Computed values

crystal  symmetry  functional  remark  total magnetic moment per formula unit [μB]
MnNa6P4  #186  PBE  another spin order may be lower  1.00
Cu2Ga8GdRh2  #69  PBE+U  -  0.00
Cr3Sb  #223  r²SCAN  -  0.00
SnTi3  #223  PBE  -  0.57